First-principles data

[PET-OMat-S (machine-learned potential)] Sr₃SnH₂ (Cmcm) (remark: without LO-TO splitting): highest Γ-point phonon frequency = 974 cm-1
[r²SCAN] MgScPt (Cmcm), (001) in-plane biaxial strain of -4.5%, no out-of-plane cell relaxation (remark: without LO-TO splitting): highest Γ-point phonon frequency = 409 cm-1